| Formula | Space group | Functional | Magnetic moment per formula unit [μB] |
|---|---|---|---|
| AuYGe | P-6m2 | BEEF-vdW | 0.00 |
| Pd2Te3 | R-3m | DFT (r2SCAN) | 0.00 |
| Mn4ScP2 | P4_2/mnm | DFT (r2SCAN) | 0.00 |
| LaBiO2 | R-3m | r²SCAN+rVV10 | 0.00 |